Within LDA, Cu<sub>2</sub>As<sub>2</sub>ClF<sub>9</sub> in P1, #1 (far configuration) (remark: not the ground state; doubtful: it includes the strain energy of another functional's geometry) is found to have a defect–defect interaction energy (negative if attractive) of -0.074 eV.

Within r²SCAN+rVV10, Ag<sub>3</sub>SbTe<sub>4</sub> in Pmn2<sub>1</sub>, #31 is found to have a vibrational contribution to the free energy at 50 K of 15 meV per atom, a vibrational contribution to the free energy at 100 K of 5 meV per atom, a vibrational contribution to the free energy at 200 K of -29 meV per atom, a vibrational contribution to the free energy at 298 K of -76 meV per atom, a vibrational contribution to the free energy at 600 K of -262 meV per atom and a vibrational contribution to the free energy at 1000 K of -569 meV per atom.

Within r2SCAN, Hf<sub>6</sub>Ni<sub>2</sub>S in C2/m, #12 is found to have an ε″ (interband, 3 eV) of 13 and an ε″ (interband, 5 eV) of 9.0.

ZrIr<sub>2</sub>In<sub>7</sub> in I4/mmm, #139 was studied in r2SCAN, where its V/N equals 21.7 Å^3/atom.